First-principles data

At the r²SCAN+U level, KCaCrO4 [P21/m] shows a Cr atomic magnetic moment μ(Cr) of 0.76 μ_B. According to r²SCAN, Sc3Am(BO3)4 [No. 5] has an Am atomic magnetic moment μ(Am) of 5.50 μ_B. According to r²SCAN, Rh2MnSb [I4/mmm] has a Rh atomic magnetic moment μ(Rh) of 0.25 μ_B and a Mn atomic magnetic moment μ(Mn) of 3.97 μ_B. According to r²SCAN, Ni8Pd [I4/mmm] has a Pd atomic magnetic moment μ(Pd) of 0.26 μ_B. At the r²SCAN+rVV10 level, Cs3EuP2S8 [P21] shows a Eu atomic magnetic moment μ(Eu) of 6.42 μ_B. At the r²SCAN+rVV10 level, Co2HfNb4Se12 [No. 12] shows a Co atomic magnetic moment μ(Co) of 0.03 μ_B and a Hf atomic magnetic moment μ(Hf) of 0.06 μ_B. According to r²SCAN+U, Ca2RhPuO6 [P21/c] has a Rh atomic magnetic moment μ(Rh) of -0.07 μ_B and a Pu atomic magnetic moment μ(Pu) of 2.90 μ_B. According to r²SCAN, Ni4Rh [No. 87] has a Ni atomic magnetic moment μ(Ni) of 0.87 μ_B and a Rh atomic magnetic moment μ(Rh) of 0.80 μ_B. According to r²SCAN, ScZrSe2 [No. 44] has a Sc atomic magnetic moment μ(Sc) of 0.18 μ_B and a Zr atomic magnetic moment μ(Zr) of 0.18 μ_B. At the r²SCAN level, La8ScMg2 [No. 12] shows a Sc atomic magnetic moment μ(Sc) of 0.41 μ_B. At the r²SCAN+rVV10 level, Cs3Sc2CrTe6 [No. 12] shows a Cr atomic magnetic moment μ(Cr) of 3.23 μ_B. At the r²SCAN level, BiCd2HfO6 [No. 146] shows a Bi atomic magnetic moment μ(Bi) of 0.10 μ_B. According to r²SCAN, Ba7CaIr2O12 [No. 155] has an Ir atomic magnetic moment μ(Ir) of 0.47 μ_B. According to r²SCAN+U, Ca2FeRhO6 [No. 2] has a Rh atomic magnetic moment μ(Rh) of 0.88 μ_B. At the r²SCAN+rVV10 level, RuC4O4F6 [No. 2] shows a Ru atomic magnetic moment μ(Ru) of 0.75 μ_B. At the r²SCAN+U level, Ca2MnPuO6 [R-3] shows a Mn atomic magnetic moment μ(Mn) of 2.79 μ_B, a Pu atomic magnetic moment μ(Pu) of 3.48 μ_B and an O atomic magnetic moment μ(O) of -0.04 μ_B. According to r²SCAN+U, TlZnCrF6 [No. 149] has a Cr atomic magnetic moment μ(Cr) of 2.42 μ_B. At the r²SCAN level, UNpMnFe [No. 216] shows a U atomic magnetic moment μ(U) of 1.57 μ_B, a Np atomic magnetic moment μ(Np) of 3.14 μ_B, a Mn atomic magnetic moment μ(Mn) of -3.15 μ_B and a Fe atomic magnetic moment μ(Fe) of -2.55 μ_B. At the r²SCAN level, MnRh4Al3 [No. 139] shows a Mn atomic magnetic moment μ(Mn) of 3.90 μ_B and a Rh atomic magnetic moment μ(Rh) of 0.21 μ_B. At the r²SCAN+rVV10 level, MnGeTe4 [P2/m] shows a Mn atomic magnetic moment μ(Mn) of 3.46 μ_B. At the r²SCAN level, Ag2Ta2O7 [No. 227] shows an Ag atomic magnetic moment μ(Ag) of 0.41 μ_B. At the r²SCAN level, WNiRh6 [No. 12] shows a W atomic magnetic moment μ(W) of -0.05 μ_B and a Ni atomic magnetic moment μ(Ni) of 0.55 μ_B. According to r²SCAN+rVV10, Ba2CePaS6 [No. 14] has a Ce atomic magnetic moment μ(Ce) of 0.99 μ_B. According to r²SCAN+rVV10, Cs2Ag2US4 [No. 12] has a U atomic magnetic moment μ(U) of 1.95 μ_B. At the r²SCAN+U level, MgMoF5 [No. 14] shows a Mo atomic magnetic moment μ(Mo) of 1.68 μ_B. At the r²SCAN level, La3AgGa [No. 63] shows a Ga atomic magnetic moment μ(Ga) of -0.05 μ_B. At the r²SCAN level, Ta4Nb3Fe [No. 123] shows a Fe atomic magnetic moment μ(Fe) of 1.89 μ_B. According to r²SCAN, Ta6V5Ru [No. 71] has a Ru atomic magnetic moment μ(Ru) of 0.03 μ_B. According to r²SCAN+rVV10, C26H28Cl2CuN4O8 [No. 2] has a Cu atomic magnetic moment μ(Cu) of 0.62 μ_B and a Cl atomic magnetic moment μ(Cl) of 0.08 μ_B. At the r²SCAN level, FeCoP [No. 189] shows a Fe atomic magnetic moment μ(Fe) of 2.24 μ_B and a Co atomic magnetic moment μ(Co) of 0.13 μ_B. According to r²SCAN+U, RbCaPuCl6 [P-31c] has a Pu atomic magnetic moment μ(Pu) of 4.72 μ_B. According to r²SCAN+U+rVV10, CsFeInCl6 [No. 5] has a Fe atomic magnetic moment μ(Fe) of 3.62 μ_B.